DFT results

LuV0.25P0.75O4 [I41/amd], random alloy
functional: r²SCAN
alloy formation energy relative to the end members: 3.6 meV per atom
mixing enthalpy interaction parameter: 0.115 eV per shared site
mass density: 6.46 g cm⁻³
departure of the cell volume from Vegard's law (positive if larger): 0.1 %

Ga₃Mo₂Zr₃B [#193]
functional: GGA-PBEsol
mass density: 7.95 g cm⁻³
formation energy with respect to competing phases: 35 meV per atom
electronic DOS g(EF): 0.57 per eV per atom

TiNaCs₂F₆ [#12]
functional: HSE
largest sphere-integrated Ti moment magnitude: 0.73 μ_B

In₂Tl₂K₂RbI₇ [#139], hydrogen at an interstitial site (Hᵢ)
functional: r²SCAN, against HSE06's band edges
acceptor level above the VBM: 0.94 eV
deepest defect energy level (above the VBM or below the CBM, whichever is closer): 0.94 eV
ΔE_form(H_i, q = +1, EF = E_VBM) for a H₂ gas reservoir: 1.00 eV